formula & space group & functional & result \\
\hline
C15H13FN2S & P-1 & r2SCAN+rVV10 & electrons per atom (filled shells, S 3p) 3.9; band centre from the valence band top (filled shells, S 3p) -2.94 eV; electrons per atom (filled shells, F 2p) 5.3; band centre from the valence band top (filled shells, F 2p) -6.48 eV \\
Ba2ZrSeS3 & Immm & r2SCAN+rVV10 & electrons per atom (filled shells, Ba 5p) 6.0; band centre from the valence band top (filled shells, Ba 5p) -12.40 eV; electrons per atom (filled shells, Zr 4d) 2.7; electrons per atom (filled shells, Se 4p) 4.9; band centre from the valence band top (filled shells, Se 4p) -2.26 eV; electrons per atom (filled shells, S 3p) 5.1 \\
orthorhombic Ba4MgTa10O30 & Imm2 & r²SCAN & electrons per atom (filled shells, Ba 5p) 5.9; band centre from the valence band top (filled shells, Ba 5p) -10.68 eV; electrons per atom (filled shells, Ta 5d) 2.3; band centre from the valence band top (filled shells, Ta 5d) -3.80 eV; electrons per atom (filled shells, O 2p) 5.0; band centre from the valence band top (filled shells, O 2p) -2.38 eV \\
Sc4AuC3 & P63/mmc & r²SCAN & electrons per atom (filled shells, Sc 3d) 1.7; electrons per atom (filled shells, Au 5d) 9.7; band centre from the Fermi level (filled shells, Au 5d) -4.54 eV; electrons per atom (filled shells, C 2p) 3.4; band centre from the Fermi level (filled shells, C 2p) -1.32 eV \\
tetragonal Li4Tl3Pb & I4/mmm & r²SCAN & electrons per atom (filled shells, Pb 6p) 3.0; band centre from the Fermi level (filled shells, Pb 6p) -2.02 eV \\
C20H26N4O6 & P-1 & r2SCAN+rVV10 & electrons per atom (filled shells, N 2p) 3.9; band centre from the valence band top (filled shells, N 2p) -4.70 eV \\
orthorhombic NbWMo2B4 & Amm2 & r²SCAN & electrons per atom (filled shells, B 2p) 2.5; band centre from the Fermi level (filled shells, B 2p) -5.40 eV \\
Zr12IrIn3 & P4/mmm & r²SCAN & electrons per atom (filled shells, In 5p) 2.5; band centre from the Fermi level (filled shells, In 5p) -2.27 eV \\
rhombohedral SrSc2MgAu4 & R-3m & r²SCAN & electrons per atom (filled shells, Sc 3d) 2.0; band centre from the Fermi level (filled shells, Sc 3d) -2.25 eV; electrons per atom (filled shells, Au 5d) 9.7; band centre from the Fermi level (filled shells, Au 5d) -5.01 eV \\
La7Co2Bi3 & Cmmm & r2SCAN+rVV10 & electrons per atom (filled shells, La 5d) 2.2; band centre from the Fermi level (filled shells, La 5d) -2.12 eV; electrons per atom (filled shells, La 4f) 0.2; band centre from the Fermi level (filled shells, La 4f) -1.65 eV; electrons per atom (filled shells, Co 3d) 7.9; band centre from the Fermi level (filled shells, Co 3d) -2.39 eV \\
Sr3Rh2Zn3 & Pnma & r²SCAN & electrons per atom (filled shells, Rh 4d) 9.0; band centre from the Fermi level (filled shells, Rh 4d) -1.82 eV; electrons per atom (filled shells, Zn 3d) 10; band centre from the Fermi level (filled shells, Zn 3d) -7.15 eV \\
tetragonal perovskite KCrF3 & - & r2SCAN+U & electrons per atom (filled shells, K 3p) 6.0; band centre from the valence band top (filled shells, K 3p) -14.75 eV; electrons per atom (filled shells, Cr 3d) 4.3; band centre from the valence band top (filled shells, Cr 3d) -2.00 eV; electrons per atom (filled shells, F 2p) 5.7; band centre from the valence band top (filled shells, F 2p) -6.41 eV \\
cubic VCrMnAl & F-43m & r²SCAN & electrons per atom (filled shells, Al 3p) 2.6; band centre from the Fermi level (filled shells, Al 3p) -3.33 eV \\
tetragonal Sc2PtAlS & P4/nmm & r²SCAN & electrons per atom (filled shells, Sc 3d) 1.8; band centre from the Fermi level (filled shells, Sc 3d) -2.80 eV; electrons per atom (filled shells, Pt 5d) 9.0; band centre from the Fermi level (filled shells, Pt 5d) -4.04 eV; electrons per atom (filled shells, Al 3p) 2.3; band centre from the Fermi level (filled shells, Al 3p) -4.13 eV \\
triclinic C18H15CrNO3 & P-1 & r2SCAN+rVV10 & electrons per atom (filled shells, N 2p) 3.6; band centre from the valence band top (filled shells, N 2p) -3.90 eV; electrons per atom (filled shells, H 1s) 0.7; band centre from the valence band top (filled shells, H 1s) -6.07 eV; electrons per atom (filled shells, Cr 3d) 5.3; band centre from the valence band top (filled shells, Cr 3d) -1.32 eV \\
monoclinic C7H6O4S3 & P2_1/c & r2SCAN+rVV10 & electrons per atom (filled shells, C 2p) 2.4; band centre from the valence band top (filled shells, C 2p) -5.93 eV; electrons per atom (filled shells, H 1s) 0.7; band centre from the valence band top (filled shells, H 1s) -5.70 eV; electrons per atom (filled shells, O 2p) 4.3; band centre from the valence band top (filled shells, O 2p) -4.58 eV \\
rhombohedral SrCu4Sb2 & R-3m & r²SCAN & electrons per atom (filled shells, Cu 3d) 9.8; band centre from the Fermi level (filled shells, Cu 3d) -3.21 eV; electrons per atom (filled shells, Sb 5s) 1.7; band centre from the Fermi level (filled shells, Sb 5s) -10.12 eV; electrons per atom (filled shells, Sb 5p) 4.4; band centre from the Fermi level (filled shells, Sb 5p) -3.49 eV \\
orthorhombic CsYZnO3 & Cmcm & r²SCAN & electrons per atom (filled shells, O 2p) 5.2; band centre from the valence band top (filled shells, O 2p) -1.53 eV \\
Y2MnFe & R3m & r2SCAN+rVV10 & electrons per atom (filled shells, Y 4d) 2.0; band centre from the Fermi level (filled shells, Y 4d) -1.49 eV; electrons per atom (filled shells, Mn 3d) 5.8; band centre from the Fermi level (filled shells, Mn 3d) -2.82 eV; electrons per atom (filled shells, Fe 3d) 6.8; band centre from the Fermi level (filled shells, Fe 3d) -2.74 eV \\
tetragonal BaRhPdSb2 & P4/nmm & r²SCAN & electrons per atom (filled shells, Sb 5s) 1.7; band centre from the Fermi level (filled shells, Sb 5s) -9.76 eV; electrons per atom (filled shells, Sb 5p) 3.6; band centre from the Fermi level (filled shells, Sb 5p) -3.40 eV \\
monoclinic CsCrSnSe4 & Pm & r2SCAN+rVV10 & electrons per atom (filled shells, Sn 5p) 2.1; electrons per atom (filled shells, Se 4p) 4.7; band centre from the valence band top (filled shells, Se 4p) -2.09 eV \\
monoclinic Ca3Ga2Ge2 & C2/m & r²SCAN & electrons per atom (filled shells, Ga 4s) 1.1; band centre from the Fermi level (filled shells, Ga 4s) -6.99 eV; electrons per atom (filled shells, Ga 4p) 2.7; band centre from the Fermi level (filled shells, Ga 4p) -2.76 eV; electrons per atom (filled shells, Ge 4s) 1.5; band centre from the Fermi level (filled shells, Ge 4s) -8.27 eV \\
BaAg6Bi2 & P4/mmm & r2SCAN+rVV10 & electrons per atom (filled shells, Bi 6p) 4.1; band centre from the Fermi level (filled shells, Bi 6p) -2.51 eV \\
tetragonal Mg10AuBi4 & I4/m & r2SCAN+rVV10 & electrons per atom (filled shells, Au 5d) 9.8; band centre from the Fermi level (filled shells, Au 5d) -6.02 eV; electrons per atom (filled shells, Bi 6s) 1.9; band centre from the Fermi level (filled shells, Bi 6s) -12.22 eV; electrons per atom (filled shells, Bi 6p) 4.9; band centre from the Fermi level (filled shells, Bi 6p) -3.80 eV \\
orthorhombic Sc2ZrNi4Si4 & Immm & r²SCAN & electrons per atom (filled shells, Si 3p) 3.2; band centre from the Fermi level (filled shells, Si 3p) -3.44 eV \\
tetragonal CsRu2As2 & I4/mmm & r²SCAN & electrons per atom (filled shells, As 4p) 3.5; band centre from the Fermi level (filled shells, As 4p) -3.36 eV \\
tetragonal DyBi2O4I & P4/mmm & r²SCAN & electrons per atom (filled shells, Dy 5d) 1.1; band centre from the valence band top (filled shells, Dy 5d) -3.36 eV; electrons per atom (filled shells, Bi 6s) 1.7; band centre from the valence band top (filled shells, Bi 6s) -8.68 eV; electrons per atom (filled shells, Bi 6p) 1.5; band centre from the valence band top (filled shells, Bi 6p) -3.76 eV \\
tetragonal Ca2Cu6Ge5 & I4/mmm & r²SCAN & electrons per atom (filled shells, Cu 3d) 9.7; band centre from the Fermi level (filled shells, Cu 3d) -3.31 eV; electrons per atom (filled shells, Ge 4s) 1.5; band centre from the Fermi level (filled shells, Ge 4s) -8.94 eV; electrons per atom (filled shells, Ge 4p) 3.5; band centre from the Fermi level (filled shells, Ge 4p) -3.15 eV \\
BaSrMg6 & Amm2 & r²SCAN & electrons per atom (filled shells, Ba 5p) 6.0; band centre from the Fermi level (filled shells, Ba 5p) -13.85 eV \\
tetragonal KPaO2Se & P4mm & r²SCAN & electrons per atom (filled shells, K 3p) 6.0; band centre from the valence band top (filled shells, K 3p) -12.44 eV; electrons per atom (filled shells, Pa 6d) 1.8; band centre from the valence band top (filled shells, Pa 6d) -3.55 eV; electrons per atom (filled shells, Pa 5f) 1.5; band centre from the valence band top (filled shells, Pa 5f) -2.51 eV \\
monoclinic RbCeAlS4 & P2_1/m & r2SCAN+rVV10 & electrons per atom (filled shells, S 3p) 4.7; band centre from the valence band top (filled shells, S 3p) -2.00 eV \\
VRh3 & Pm-3m & r²SCAN & electrons per atom (filled shells, V 3d) 3.7; band centre from the Fermi level (filled shells, V 3d) -2.46 eV; electrons per atom (filled shells, Rh 4d) 8.2; band centre from the Fermi level (filled shells, Rh 4d) -3.23 eV \\